First-principles data

r2SCAN+rVV10 predicts that triclinic C20H24Cl4N2O4Pd (space group P-1, #2) has an average Bader volume per N atom of 12.6 Å³, an average Bader volume per H atom of 4.8 Å³, an average Bader volume per Pd atom of 21.8 Å³, an average Bader volume per C atom of 9.6 Å³, an average Bader volume per O atom of 17.2 Å³ and an average Bader volume per Cl atom of 30.3 Å³.

r2SCAN+rVV10 gives monoclinic CH3N4NaO2 (space group P2_1/c, #14) a Vzz at the Na nucleus of 0.23 ×10²¹ V/m², an asymmetry parameter of the electric field gradient at Na of 0.79, a magnitude of the Na quadrupole coupling constant of 0.584 MHz, a max. NQR freq. (Na) of 0.321 MHz, a Vzz at the C nucleus of 1.66 ×10²¹ V/m² and an asymmetry parameter of the electric field gradient at C of 0.97.

r2SCAN shifted to the HSE06 gap predicts that monoclinic BaSc2F8 (space group C2/m, #12) has a direct absorption edge (α = 1 μm⁻¹) of 8.23 eV, a theoretical absorption onset energy minus bandgap of 0.20 eV, a direct absorption edge (α = 10 μm⁻¹) of 8.69 eV, an α_dir(589 nm) of 0.00 per μm and an ideal solar cell efficiency for a 0.5 μm thick absorber with direct absorption only of 0.0 %.

r2SCAN+rVV10 gives triclinic C7H10Al3FNO12P3 (space group P-1, #2) a ΔE_hull of 82 meV/atom, an E_coh of 5.30 eV/atom and a D_calc of 2.13 g/cm^3.

DFT (r2SCAN) predicts that Y3ScO (space group Pm-3m) has a log-log slope of magnetic moment versus volume of 1.35 and a bulk modulus B of 65.4 GPa.

hybrid DFT (HSE06) gives NaScW2O8 (space group P2/c) a theoretical Eg (direct) of 4.83 eV, a theoretical band gap including spin-orbit coupling of 4.76 eV and a theoretical lowest direct bandgap including spin-orbit interaction of 4.81 eV.

r2SCAN with HSE06 band edges gives nitrogen substituting for sulfur in monoclinic Ba2LaAg5S6 (space group C2/m, #12) (4i site at (0.13, 0, 0.45), under the growth conditions most favorable for the defect) (remark: further charges may be stable) a defect formation energy with EF halfway between the VBM and CBM of 3.79 eV.

r2SCAN+rVV10 gives rhombohedral C27H34N6RuSi3 (space group R3, #146) a Vzz at the Ru nucleus of 6.81 ×10²¹ V/m², an asymmetry parameter of the electric field gradient at Ru of 0.00, a magnitude of the Ru quadrupole coupling constant of 75.8 MHz, a max. NQR freq. (Ru) of 22.7 MHz, a Vzz at the Si nucleus of 7.13 ×10²¹ V/m² and an asymmetry parameter of the electric field gradient at Si of 0.51.

SevenNet-l3i5 (machine-learned potential) predicts that orthorhombic BaPbSn2O6 (space group Amm2, #38) has a K0 of 123 GPa.

DFT (r2SCAN) predicts that tetragonal TaV2AuN (space group P4/mmm, #123) has a L* of 77, a CIELAB red-green coordinate a* of 0.00, a CIELAB yellow-blue coordinate b* of -1 and a colour coordinate C* (CIELAB) of 1.

r2SCAN with HSE06 band edges predicts that an oxygen-on-sulfur antisite defect in hexagonal Sc2O2S (space group P6_3/mmc, #194) (under the most favorable growth conditions for the defect) has a defect formation energy with EF halfway between the VBM and CBM of 1.39 eV.

r2SCAN+rVV10 with HSE06 band edges gives a selenium vacancy in orthorhombic ordered Hg0.25Zn0.75Se (space group Pmn2_1, #31) (crystallographic site 2a located at 0, 0.16, 0.4) (remark: further charges may be stable) a (+2/0) charge transition level above the VBM of 0.50 eV and a (+2/0) charge transition level below the CBM of 1.19 eV.

optB88-vdW predicts that selenium substituting for sulfur (next to 1 Ag, 1 Sc and 2 Sn) in orthorhombic ScAgSnS4 (space group Imma, #74) (1 of 16 replaced) (remark: doubtful: it includes the strain energy of another functional's geometry) has a substitution energy E_sub of 0.40 eV.

r2SCAN+U gives cubic K3MnO4 (space group P2_13, #198) an opposite-spin valence band edge below the VBM of 1.24 eV and an energy separation between the spin-up and spin-down conduction band minima of 0.70 eV.

DFT (r2SCAN) gives hexagonal Ga5C3N (space group P6_3mc, #186) an E_form of 0.21 eV/atom.

DFT (r2SCAN) gives the tetragonal TiAuGa2 (111) surface (space group P4/mmm, #123) a surface energy γ of 1.26 J m-2.